compound	functional	unrelaxed work of separation W_sep [J/m²]	interfacial separation d_int [Å]	WF of the contact [eV]	vacuum-level shift ΔE_vac upon sheet adsorption [eV]
Au(111)/1L-InSe contact	r²SCAN+rVV10	0.536	2.803	5.199	-0.658